Calculated properties

GaMnLi$_{2}$O$_{4}$ [No. 5] by DFT (r2SCAN) (remark: another spin order may be lower) => magnetic moment 1.34 μB per formula unit
CaTeF$_{6}$ [No. 225] by DFT (r2SCAN) => magnetic moment 0.00 μB per formula unit
PbPd$_{2}$BaAs [No. 129] by DFT (r2SCAN) => magnetic moment 0.00 μB per formula unit
BiIn$_{5}$Np$_{2}$ [No. 55] by DFT (r2SCAN) => magnetic moment 0.00 μB per formula unit
Ta5Mn4Fe [P4/mmm] by DFT (r2SCAN) => magnetic moment 0.72 μB per formula unit
BeSi4O9 [Cc] by hybrid DFT (HSE06) => magnetic moment 0.00 μB per formula unit
MoCrC$_{2}$ [No. 166] by RPBE (remark: another spin order may be lower) => magnetic moment 1.62 μB per formula unit
InCuTeS [No. 9] by hybrid DFT (HSE06) => magnetic moment 0.00 μB per formula unit
TiTa2Se4 [C2/m] by hybrid DFT (HSE06) => magnetic moment 1.94 μB per formula unit
Ir$_{3}$Cr [No. 221] by DFT (r2SCAN) => magnetic moment 1.33 μB per formula unit
LuNa$_{3}$O$_{2}$F$_{2}$ [No. 166] by DFT (r2SCAN) => magnetic moment 0.00 μB per formula unit
cesium thallium trichloride [No. 225] by rev-vdW-DF2 => magnetic moment 0.00 μB per formula unit
BiInFeZr$_{3}$Sc$_{3}$ [No. 174] by DFT (PBEsol) => magnetic moment 0.00 μB per formula unit
CoZn$_{3}$Te$_{4}$O$_{12}$ [No. 2] by DFT (r2SCAN) (remark: another spin order may be lower) => magnetic moment 3.0 μB per formula unit
Sn$_{2}$Pt$_{3}$Ti$_{3}$Ge [No. 156] by DFT (r2SCAN) => magnetic moment 0.00 μB per formula unit
CuLiO$_{2}$ [No. 141] by r2SCAN+U+rVV10 => magnetic moment 0.00 μB per formula unit